Simulation summary

r2SCAN meta-GGA gives Zr7Be2Te2 (C2/m, No. 12) (treated as non-magnetic) a density of 6.70 g/cm³, a cohesive energy of 5.17 eV/atom and a states at Fermi level of 0.936 per eV per atom. r2SCAN with spin-orbit coupling predicts that Cu2Ga2Se3S (C2, No. 5) has a spin splitting at the valence edge in r2SCAN of 4 meV, a Rashba coefficient of the valence edge in r2SCAN of 0.25 eV Å, a share of the valence edge's spins on one axis in r2SCAN of 77 %, an overall share of the valence edge's spins on one axis in r2SCAN of 77 % and a spin splitting at the conduction edge in r2SCAN of 1 meV. r2SCAN meta-GGA gives a two-dimensional (2D) nanosheet of 1T-tin diselenide (P-3m1, No. 164) (5 layers thick) a surface electron affinity of 5.33 eV. When SnSe2 (P-3m1) is measured, the surface electron affinity is 5.18 eV (n-type). DFT-LDA predicts that a two-dimensional (2D) nanosheet of CdI2-type hafnium disulfide (5 layers thick) has a cleavage energy of 0.20 J/m².